EuIr4B4 (space group P42/n, #86) by r²SCAN => distance to the convex hull 0.0 meV/atom, cohesive energy per atom 6.74 eV atom⁻¹, density of states at the Fermi energy 0.63 per eV per atom, bare electronic specific heat coefficient γ 13.41 mJ/(mol K²), mass density 13.8 g cm⁻³, formation enthalpy with spin-orbit coupling -0.565 eV atom⁻¹
SrCu3O4 (space group Cmmm, #65) by r²SCAN => constant-volume heat capacity at 50 K 32.8 J/(mol K), constant-volume heat capacity at 100 K 81.6 J/(mol K), constant-volume heat capacity at 200 K 137.6 J/(mol K), constant-volume heat capacity at 298 K 164.8 J/(mol K), constant-volume heat capacity at 600 K 188.8 J/(mol K), constant-volume heat capacity at 1000 K 196.0 J/(mol K)
Ag3Au4Al (space group P4/mmm) by r²SCAN => distance to the convex hull 16 meV/atom, cohesive energy per atom 3.39 eV atom⁻¹, density of states at the Fermi energy 0.25 per eV per atom, bare electronic specific heat coefficient γ 4.72 mJ/(mol K²), mass density 13.86 g cm⁻³, formation enthalpy with spin-orbit coupling -0.156 eV atom⁻¹
MgSn(AsO4)2 (space group C2/m, #12) by r²SCAN => S_vib at 50 K 11 J/(mol K), S_vib at 100 K 46 J/(mol K), S_vib at 200 K 131 J/(mol K), S_vib at 298 K 206 J/(mol K), S_vib at 600 K 378 J/(mol K), S_vib at 1000 K 521 J/(mol K)
AgZnPS4 (space group I-4, #82) by r²SCAN => S_vib at 50 K 32.2 J/(mol K), S_vib at 100 K 79.1 J/(mol K), S_vib at 200 K 156.8 J/(mol K), S_vib at 298 K 214.2 J/(mol K), S_vib at 600 K 326.9 J/(mol K), S_vib at 1000 K 414.4 J/(mol K)
Sc5AsTe5 (space group C2/m) by r²SCAN+rVV10 => distance to the convex hull 44 meV/atom, cohesive energy per atom 4.78 eV atom⁻¹, density of states at the Fermi energy 0.43 per eV per atom, bare electronic specific heat coefficient γ 11.1 mJ/(mol K²), mass density 5.44 g cm⁻³, formation enthalpy with spin-orbit coupling -1.445 eV atom⁻¹
Cu2TiAs2 (space group P-3m1, #164) by PBEsol+DMFT => Sommerfeld coefficient γ 3.675 mJ/(mol K²)
TiVIr6 (space group P-6m2), at 10 GPa by PBEsol+DMFT => Sommerfeld coefficient γ 10.392 mJ/(mol K²)